Calculated properties

Calculations on Y₂GeTe (R3m) with r2SCAN+rVV10 yield a D(EF) of 0.070 per eV per atom.

With r2SCAN+U, we obtain for MgNi2SbO6 (R3) a D(EF) of 0.21 per eV per atom.